Crystal; Symmetry; Functional; Result
RbKI2; R-3m, #166; r2SCAN shifted to the HSE06 gap+SOC; "refractive index at long wavelengths 1.71; electronic permittivity 2.93; refractive index at 589 nm 1.75; birefringence at long wavelengths 0.001; birefringence at 589 nm 0.001; Abbe number 26"
SrPb2CrF8; P-1, #2; HSE; sizes of the largest moments within atomic spheres (Cr) 3.08 μB